Calculated properties

scandium oxychloride [Pmmn], interstitial Sc (Sc_i), at the chemical potential limit most favorable to the defect by r2SCAN+rVV10 with HSE06 band edges (remark: further charges may be stable) → ΔEf(q = +3) with the Fermi energy at the VBM -10.82 eV, ΔEf(q = +2) with the Fermi energy at the VBM -7.73 eV, ΔEf(q = +1) with the Fermi energy at the VBM -3.45 eV, ΔEf(q = 0) with the Fermi energy at the VBM 1.67 eV
Mg6TiO8 [Fm-3m], Tm at the Mg position (TmMg), at the chemical potential limit most favorable to the defect by r2SCAN with HSE06 band edges (remark: further charges may be stable) → ΔEf(q = +1) with the Fermi energy at the VBM -2.81 eV, ΔEf(q = 0) with the Fermi energy at the VBM 1.79 eV
monoclinic aluminum niobate, O vacancy (VO), 4i site, fractional coordinates 0.37, 0, 0.81, growth regime where this defect forms most readily by r2SCAN with HSE06 band edges → ΔEf(q = +2) with the Fermi energy at the VBM -4.81 eV, ΔEf(q = +1) with the Fermi energy at the VBM -1.56 eV
cubic scandia, Fe at an interstitial site (Fe_i), at the chemical potential limit most favorable to the defect by r2SCAN with HSE06 band edges (remark: further charges may be stable) → ΔEf(q = +4) with the Fermi energy at the VBM -5.17 eV, ΔEf(q = +3) with the Fermi energy at the VBM -4.55 eV, ΔEf(q = +2) with the Fermi energy at the VBM -2.73 eV, ΔEf(q = 0) with the Fermi energy at the VBM 4.76 eV
monoclinic zirconium dioxide, Si at the Zr position (SiZr), at the chemical potential limit most favorable to the defect by r2SCAN with HSE06 band edges (remark: further charges may be stable) → ΔEf(q = +3) with the Fermi energy at the VBM 0.03 eV, ΔEf(q = +2) with the Fermi energy at the VBM 0.66 eV, ΔEf(q = 0) with the Fermi energy at the VBM 2.83 eV, ΔEf(q = -1) with the Fermi energy at the VBM 7.39 eV, ΔEf(q = -2) with the Fermi energy at the VBM 12.27 eV
BiInS3 [Pnma], Bi vacancy (VBi), at the chemical potential limit most favorable to the defect by r2SCAN+rVV10 with HSE06 band edges (remark: further charges may be stable) → ΔEf(q = -3) with the Fermi energy at the VBM 5.56 eV
Sc2O2S [P63/mmc], N on S's site, in the growth that favours it most by r2SCAN with HSE06 band edges → ΔEf(q = +1) with the Fermi energy at the VBM 3.31 eV, ΔEf(q = 0) with the Fermi energy at the VBM 3.06 eV, ΔEf(q = -1) with the Fermi energy at the VBM 4.20 eV
Mg5CdO6 [C2/m], Mg vacancy, site 4h at 0 0.17 0.5, in the growth that favours it most by r2SCAN with HSE06 band edges (remark: further charges may be stable) → ΔEf(q = +2) with the Fermi energy at the VBM 3.99 eV, ΔEf(q = -1) with the Fermi energy at the VBM 4.18 eV, ΔEf(q = -2) with the Fermi energy at the VBM 5.39 eV